First-principles data

Calculations on the (11-20) V3CrAl2C2 surface (No. 156) (film thickness 4.3 Å) with PBEsol+DMFT yield a linear specific heat coefficient γ of 13.432 mJ/(mol K²).
Calculations on RuAl2 (No. 139) with PBEsol+DMFT yield a linear specific heat coefficient γ of 0.645 mJ/(mol K²).
With PBEsol+DMFT, we obtain for Nb3W5 (No. 229) a linear specific heat coefficient γ of 8.936 mJ/(mol K²).
With PBEsol+DMFT, we obtain for TaCrAlC (No. 186) a linear specific heat coefficient γ of 6.696 mJ/(mol K²).
With PBEsol+DMFT, we obtain for Zr3MoCN3 (No. 123) a linear specific heat coefficient γ of 10.104 mJ/(mol K²).
With PBEsol+DMFT, we obtain for Ta2Pd (No. 129) a linear specific heat coefficient γ of 6.048 mJ/(mol K²).
Calculations on HfZrTi2Ge2 (No. 42) with PBEsol+DMFT yield a linear specific heat coefficient γ of 18.072 mJ/(mol K²).
Calculations on Co2NiCu (No. 156) with PBEsol+DMFT yield a linear specific heat coefficient γ of 44.64 mJ/(mol K²).
With PBEsol+DMFT, we obtain for hexagonal Fe3Sn (+1% axial strain along [1-100] at fixed cross-section) a linear specific heat coefficient γ of 195.76 mJ/(mol K²).
With PBEsol+DMFT, we obtain for a 2D slab of Ni5AlSe2 (No. 139) (2L) a linear specific heat coefficient γ of 12.352 mJ/(mol K²).
Calculations on Fe2Mo (No. 194) with PBEsol+DMFT yield a linear specific heat coefficient γ of 19.578 mJ/(mol K²).
With PBEsol+DMFT, we obtain for VTe2 (P-6m2) (on the lattice of MoTe2) a linear specific heat coefficient γ of 20.925 mJ/(mol K²).